formula & symmetry & theory & result \\
\hline
I$_3$NY$_2$ & C2/m & r2SCAN+rVV10 & principal EFG component V$_{zz}$ at the N site 2.17 ×10²¹ V/m²; asymmetry parameter η of the N EFG tensor 0.18; modulus of the nitrogen nuclear quadrupole coupling e²Qq/h 1.07 MHz; maximum nitrogen nuclear quadrupole resonance (NQR) frequency 0.851 MHz \\
BiCl$_6$InNa$_2$ & R3 & r2SCAN+rVV10 & principal EFG component V$_{zz}$ at the Bi site -2.40 ×10²¹ V/m²; asymmetry parameter η of the Bi EFG tensor 0.00; modulus of the bismuth nuclear quadrupole coupling e²Qq/h 24.5 MHz; maximum bismuth nuclear quadrupole resonance (NQR) frequency 4.08 MHz; principal EFG component V$_{zz}$ at the In site 1.52 ×10²¹ V/m²; asymmetry parameter η of the In EFG tensor 0.00 \\
BaRhIn4 & Pmma & r2SCAN meta-GGA & principal EFG component V$_{zz}$ at the Ba site -6.07 ×10²¹ V/m²; asymmetry parameter η of the Ba EFG tensor 0.57; modulus of the barium nuclear quadrupole coupling e²Qq/h 34.6 MHz; maximum barium nuclear quadrupole resonance (NQR) frequency 18.2 MHz; principal EFG component V$_{zz}$ at the Rh site -1.13 ×10²¹ V/m²; asymmetry parameter η of the Rh EFG tensor 0.99 \\
Co$_3$HfSi$_2$ & P6/mmm & r2SCAN meta-GGA & principal EFG component V$_{zz}$ at the Hf site 4.18 ×10²¹ V/m²; asymmetry parameter η of the Hf EFG tensor 0.00; modulus of the hafnium nuclear quadrupole coupling e²Qq/h 341 MHz; maximum hafnium nuclear quadrupole resonance (NQR) frequency 73.0 MHz; principal EFG component V$_{zz}$ at the Co site -0.51 ×10²¹ V/m²; asymmetry parameter η of the Co EFG tensor 0.30 \\
Ba$_3$Ge$_2$Pd$_4$ & C2/m & r2SCAN meta-GGA & principal EFG component V$_{zz}$ at the Ge site 3.06 ×10²¹ V/m²; asymmetry parameter η of the Ge EFG tensor 0.24; modulus of the germanium nuclear quadrupole coupling e²Qq/h 14.5 MHz; maximum germanium nuclear quadrupole resonance (NQR) frequency 2.40 MHz \\
Cl$_8$LiTlY$_2$ & P2/m & r2SCAN+rVV10 & principal EFG component V$_{zz}$ at the Li site 0.118 ×10²¹ V/m²; asymmetry parameter η of the Li EFG tensor 0.54; modulus of the lithium nuclear quadrupole coupling e²Qq/h 0.114 MHz; maximum lithium nuclear quadrupole resonance (NQR) frequency 0.060 MHz; principal EFG component V$_{zz}$ at the Tl site 10.1 ×10²¹ V/m²; asymmetry parameter η of the Tl EFG tensor 0.88 \\
MoNi$_2$V & P4/mmm & r2SCAN meta-GGA & principal EFG component V$_{zz}$ at the V site 1.91 ×10²¹ V/m²; asymmetry parameter η of the V EFG tensor 0.00; modulus of the vanadium nuclear quadrupole coupling e²Qq/h 2.41 MHz; maximum vanadium nuclear quadrupole resonance (NQR) frequency 0.516 MHz; principal EFG component V$_{zz}$ at the Mo site -0.97 ×10²¹ V/m²; asymmetry parameter η of the Mo EFG tensor 0.00 \\
L10 PtZn & P4/mmm & r2SCAN meta-GGA & principal EFG component V$_{zz}$ at the Zn site -2.16 ×10²¹ V/m²; asymmetry parameter η of the Zn EFG tensor 0.00; modulus of the zinc nuclear quadrupole coupling e²Qq/h 6.38 MHz; maximum zinc nuclear quadrupole resonance (NQR) frequency 1.91 MHz \\